First-principles data

[AMSET without the carriers' screening of phonons (r2SCAN's bands fitted to HSE06's, with spin-orbit coupling)] Sn2HgMgP4 (space group No. 82): fraction of hole scattering due to polar phonons in the pure crystal at 600 K = 91 %, p-type power factor anisotropy at 600 K (AMSET, best-axis peak over worst-axis value at the same doping) = 1.0, doping-optimised p-type AMSET power factor along the most favourable axis at 600 K = 35.7 μW/(cm K²), electrical conductivity σ computed with AMSET for 10¹⁹ cm⁻³ hole doping at 600 K = 46 S/cm, AMSET-calculated mobility at 600 K for a hole concentration of 10¹⁹ cm⁻³ = 29 cm²/Vs